Computed values

## ScIrCo2 (P4/mmm)
MACE-MPA-0 (machine-learned potential) results
volume of the conventional unit cell (Z = 1): 55.12 Å³

## Ca4N2HI (R-3m)
r²SCAN+rVV10 results
volume of the conventional unit cell (hexagonal axes): 457.4 Å³
number of formula units Z: 3
volume per atom: 19.06 Å³

## Na2GaBO4 (I-4)
r2SCAN results
volume of the conventional unit cell: 169.5 Å³
number of atoms in the cell: 16
volume per atom: 10.59 Å³

## Pd2Al (P63/mmc)
EAM (force field) results
volume of the conventional unit cell (6 atoms): 94.20 Å³

## LiNdTeS (R-3m)
r2SCAN results
volume of the conventional unit cell (hexagonal axes, Z = 6): 627.6 Å³

## ReMoO6 (P4mm)
WC results
volume of the conventional unit cell: 108.1 Å³
number of formula units Z: 1

## GeSi5 (Imm2)
GFN1-xTB (tight binding) results
volume of the conventional unit cell (12 atoms): 268.5 Å³

## IrAuIn2 (Fm-3m)
BEEF-vdW results
volume of the conventional unit cell: 305.5 Å³
number of formula units Z: 4
volume per atom: 19.10 Å³

## CsYLuF7 (Amm2)
PET-MAD-S 1.6+D3(BJ) (machine-learned potential) results
volume of the conventional unit cell (20 atoms): 342.4 Å³
volume per atom: 17.12 Å³

## K2Ba2BiSb (P-4m2)
r2SCAN results
volume of the conventional unit cell: 573.7 Å³
number of formula units Z: 2

## HfW4Se10 (P-3m1)
rev-vdW-DF2 results
volume of the conventional unit cell (Z = 1): 317.7 Å³

## Li4CdP2 (P-4m2)
r²SCAN+rVV10 results
volume of the conventional unit cell: 108.1 Å³
number of formula units Z: 1
volume per atom: 15.44 Å³